Simulation summary

Ba2N (space group P4/nmm) | PBEsol | volume of the unit cell (6 atoms) 255.8 Å³
NaNiH₃ (space group Pm3̄m) | r2SCAN | cell volume V (Z = 1) 39.00 Å³
FeSnF₄ (space group Cmmm) | PBE | unit cell volume 190.9 Å³ | number of atoms in the cell 12
BaCu2Sn2 (space group P4/nmm) | PBEsol | volume of the conventional unit cell 227.5 Å³ | number of formula units Z 2
LiCdVO4 (space group Cmcm) | r2SCAN | volume of the unit cell (Z = 4) 343.3 Å³
HfAuZn₂ (space group Fm3̄m) | MACE-MPA-0 (machine-learned potential) | volume of the conventional unit cell (Z = 4) 265.9 Å³
KSrTi2O6 (space group P4/mmm) | HSE06 | cell volume (Z = 1) 119.0 Å³
Sn4SbSe7 (space group Cm) | PBEsol | cell volume 628.8 Å³ | number of atoms in the cell 24